According to r2SCAN, VFeNiRh (Pmmm, No. 47) has a states at the Fermi level per eV per atom of its element (V 3d) of 0.66, a states at the Fermi level per eV per atom of its element (Fe 3d) of 0.37, a states at the Fermi level per eV per atom of its element (Ni 3d) of 0.32 and a states at the Fermi level per eV per atom of its element (Rh 4d) of 0.23.

According to r2SCAN, Ti4VSi3 (I4/mcm, No. 140) has a states at the Fermi level per eV per atom of its element (Ti 3d) of 0.85, a states at the Fermi level per eV per atom of its element (V 3d) of 1.19 and a states at the Fermi level per eV per atom of its element (Si 3p) of 0.095.

According to r2SCAN, Sc2Cu2Zn3 (C2/m, No. 12) has a states at the Fermi level per eV per atom of its element (Sc 3d) of 1.16, a states at the Fermi level per eV per atom of its element (Cu 3d) of 0.083 and a states at the Fermi level per eV per atom of its element (Zn 3d) of 0.011.

At the r2SCAN level, Li2Cd5O5 (C2/m, No. 12) shows a states at the Fermi level per eV per atom of its element (Cd 4d) of 0.003 and a states at the Fermi level per eV per atom of its element (O 2p) of 0.022.

According to r2SCAN, NiPd2Pt (P4/mmm, No. 123) has a states at the Fermi level per eV per atom of its element (Ni 3d) of 1.94, a states at the Fermi level per eV per atom of its element (Pd 4d) of 1.03 and a states at the Fermi level per eV per atom of its element (Pt 5d) of 0.92.

According to r2SCAN, La5ZnSn2 (I4/mcm, No. 140) has a states at the Fermi level per eV per atom of its element (La 5d) of 0.99, a states at the Fermi level per eV per atom of its element (La 4f) of 0.11, a states at the Fermi level per eV per atom of its element (Zn 3d) of 0.015, a states at the Fermi level per eV per atom of its element (Sn 5s) of 0.019 and a states at the Fermi level per eV per atom of its element (Sn 5p) of 0.16.

At the r2SCAN+rVV10 level, Y6IrCl10 (P-1, No. 2) shows a states at the Fermi level per eV per atom of its element (Y 4d) of 0.20, a states at the Fermi level per eV per atom of its element (Ir 5d) of 0.005 and a states at the Fermi level per eV per atom of its element (Cl 3p) of 0.011.

According to r2SCAN, Co3Rh (P63/mmc) has a states at the Fermi level per eV per atom of its element (Co 3d) of 0.68 and a states at the Fermi level per eV per atom of its element (Rh 4d) of 0.42.

At the r2SCAN level, Mo5Rh6Pd (Immm, No. 71) shows a states at the Fermi level per eV per atom of its element (Mo 4d) of 0.69, a states at the Fermi level per eV per atom of its element (Rh 4d) of 0.43 and a states at the Fermi level per eV per atom of its element (Pd 4d) of 0.44.

According to r2SCAN, CrRhPt (I4mm) has a states at the Fermi level per eV per atom of its element (Cr 3d) of 0.54, a states at the Fermi level per eV per atom of its element (Rh 4d) of 0.73 and a states at the Fermi level per eV per atom of its element (Pt 5d) of 0.33.

According to r2SCAN, UFe2Al10 (Cmcm) has a states at the Fermi level per eV per atom of its element (U 6d) of 0.30, a states at the Fermi level per eV per atom of its element (U 5f) of 1.85, a states at the Fermi level per eV per atom of its element (Fe 3d) of 0.85 and a states at the Fermi level per eV per atom of its element (Al 3p) of 0.14.

At the r2SCAN level, Ca2LaIrO6 (P21/c, No. 14) shows a states at the Fermi level per eV per atom of its element (Ca 3d) of 0.007, a states at the Fermi level per eV per atom of its element (La 5d) of 0.018, a states at the Fermi level per eV per atom of its element (La 4f) of 0.007, a states at the Fermi level per eV per atom of its element (Ir 5d) of 0.34 and a states at the Fermi level per eV per atom of its element (O 2p) of 0.038.